Computed values

formula; symmetry; system; theory; remark; electron effective mass m* [m₀]
reidite (zirconium silicate); -; (110) in-plane biaxial strain of -0.75%; HSE06; doubtful; 3.71
ordered ZnSe₀.₈Te₀.₂; P3m1; -; PBEsol; -; 0.09